DFT results

PBEsol+DMFT gives CrRh4 (I4/m, No. 87) an electronic heat capacity coefficient γ of 34.875 mJ/(mol K²).